formula, space group, system, functional, remark, result
Pr₅Si₂O₁₇Se₃F, "P1̄, triclinic", native O interstitial, r²SCAN with HSE06 band edges, further charges may be stable; 4f levels left out, transition level (0/2−) above E_v 3.05 eV; transition level (0/2−) below E_c 2.53 eV
Ba(OH)I, Pnma, I vacancy, DD-RSH-CAM, -, donor level (+/0) above E_v 4.86 eV; donor level (+/0) below E_c 1.75 eV; acceptor level (0/−) above E_v 5.74 eV; acceptor level (0/−) below E_c 0.87 eV
c-elemental silicon, -, Te at a substitutional site paired with Bi at a substitutional site, HSE06 hybrid DFT, -, transition level (3+/+) above E_v 0.11 eV; transition level (3+/+) below E_c 1.04 eV; donor level (+/0) above E_v 1.06 eV; donor level (+/0) below E_c 0.09 eV
HfSiO4, I41/amd, F on O's site next to Y on Hf's site, HSE06 hybrid DFT, -, donor level (+/0) above E_v 0.01 eV; donor level (+/0) below E_c 7.23 eV
niobium oxide trifluoride, "Cmcm, orthorhombic", "F-site S, site 8g at 0.22 0.29 0.25", HSE06 hybrid DFT, further charges may be stable, transition level (3+/+) above E_v 3.13 eV; transition level (3+/+) below E_c 0.91 eV; transition level (+/−) above E_v 3.23 eV; transition level (+/−) below E_c 0.82 eV
α-quartz SiO2, P3221, P on Si's site next to S on O's site, PBE0, -, double donor level (2+/+) above E_v 0.45 eV
BaSiN₂, "Cmce, orthorhombic", native Ba interstitial, HSE06 hybrid DFT, further charges may be stable, double donor level (2+/+) above E_v 2.50 eV; double donor level (2+/+) below E_c 1.62 eV; donor level (+/0) above E_v 3.01 eV; donor level (+/0) below E_c 1.11 eV
bismuth tetratitanate, "C2/c, monoclinic", "O-site F, site 8f at 0.18 0.26 0.72", HSE06 hybrid DFT, further charges may be stable, donor level (+/0) above E_v 3.60 eV; donor level (+/0) below E_c 0.00 eV
Bi₆ZnO₁₅P₂, "C2, monoclinic", H in an interstitial position, HSE06 hybrid DFT, -, transition level (+/−) above E_v 3.31 eV; transition level (+/−) below E_c 0.75 eV
Sn₂Ba₃P₄, "P2₁/c, monoclinic", "P-site Si, site 4e at 0.47 0.07 0.28", HSE06 hybrid DFT, -, donor level (+/0) above E_v 0.05 eV; donor level (+/0) below E_c 1.30 eV; acceptor level (0/−) above E_v 0.57 eV; acceptor level (0/−) below E_c 0.78 eV
amorphous La2Si2O7, -, "interstitial C, mean over sites", HSE06 hybrid DFT, this method failed its lab check; a learned potential made the glass; often metastable, donor level (+/0) above E_v 3.45 eV; donor level (+/0) below E_c 2.39 eV
orthorhombic SiS2, Ibam, Cl on S's site, r²SCAN+rVV10 with HSE06 band edges, -, donor level (+/0) above E_v 2.00 eV; donor level (+/0) below E_c 1.84 eV; acceptor level (0/−) above E_v 2.89 eV; acceptor level (0/−) below E_c 0.95 eV
alpha-aluminum(III) oxide, -, Al vacancy defect paired with Al-site C, PBE0, C_Al–v_Al(-3) may not be converged, triple acceptor level (2−/3−) above E_v 6.57 eV
wurtzite gallium mononitride, -, H in an interstitial position paired with F in an interstitial position, HSE06 hybrid DFT, F_i–H_i can rearrange into a lower defect, donor level (+/0) above E_v 0.08 eV; donor level (+/0) below E_c 3.12 eV
Ga₂BaGe₂O₈, "P2₁/c, monoclinic", "Ga-site Co, site 4e at 0.43 0.08 0.73", r²SCAN with HSE06 band edges, further charges may be stable, donor level (+/0) above E_v 1.76 eV; donor level (+/0) below E_c 3.56 eV; acceptor level (0/−) above E_v 3.57 eV; acceptor level (0/−) below E_c 1.75 eV
SnIn₂ZnP₄, "I4̄2m, tetragonal", Sn-on-In antisite defect, r²SCAN with HSE06 band edges, -, donor level (+/0) above E_v 1.45 eV; donor level (+/0) below E_c 0.01 eV
tetragonal dimagnesium titanate, -, Ti vacancy defect, HSE06 hybrid DFT, further charges may be stable, transition level (3−/4−) above E_v 3.17 eV; transition level (3−/4−) below E_c 2.07 eV
ZnAlSbTe, R3m, Al on Zn's site, r²SCAN+rVV10 with HSE06 band edges, -, transition level (+/−) above E_v 1.77 eV; transition level (+/−) below E_c 0.28 eV
Al₃CuAs₂Se₂, "P4̄m2, tetragonal", "Al-site Mg, site 2f at 0.5 0.5 0.25", r²SCAN with HSE06 band edges, -, acceptor level (0/−) above E_v 0.14 eV; acceptor level (0/−) below E_c 1.89 eV
WSc₆O₁₂, "R3̄, rhombohedral", "O-site Cl, site 18f at 0.02 0.18 0.88", r²SCAN with HSE06 band edges, further charges may be stable, donor level (+/0) above E_v 3.65 eV; donor level (+/0) below E_c 1.01 eV
ordered Cd₀.₂Zn₀.₈Te₀.₈Se₀.₂, "Imm2, orthorhombic", "Te-site F, site 4d at 0 0.3 0.28", r²SCAN+rVV10 with HSE06 band edges, -, transition level (+/−) above E_v 1.32 eV; transition level (+/−) below E_c 0.71 eV
CdSnF6, R-3, interstitial Cd, HSE06 hybrid DFT, further charges may be stable, double donor level (2+/+) above E_v 5.46 eV; double donor level (2+/+) below E_c 0.80 eV
periclase (magnesium monoxide), -, H in an interstitial position paired with H in an interstitial position, PBE0, -, transition level (2+/0) above E_v 3.86 eV; transition level (0/2−) above E_v 6.44 eV
ScLu₃O₆, "R3̄, rhombohedral", native Sc interstitial, r²SCAN with HSE06 band edges, -, triple donor level (3+/2+) above E_v 3.92 eV; triple donor level (3+/2+) below E_c 2.03 eV; double donor level (2+/+) above E_v 4.38 eV; double donor level (2+/+) below E_c 1.58 eV; donor level (+/0) above E_v 5.36 eV; donor level (+/0) below E_c 0.59 eV